Computed values

With r2SCAN meta-GGA, we obtain for Ag2BeGeO4 (space group I-4, #82) a volume of the conventional unit cell (16 atoms) of 188.3 Å³.
With HSE06 hybrid DFT, we obtain for NaTlV2O4(PO4)2 (space group P-1, #2) a volume of the conventional unit cell of 519.8 Å³ and a number of formula units Z of 2.
With DFT (PBEsol), we obtain for CoAuIn3 (space group P3m1, #156) a volume of the conventional unit cell (Z = 1) of 96.06 Å³ and a volume per atom of 19.21 Å³.
Calculations on AuTlBr4 (space group C2/m) with r2SCAN+rVV10 yield a volume of the conventional unit cell (Z = 2) of 388.8 Å³.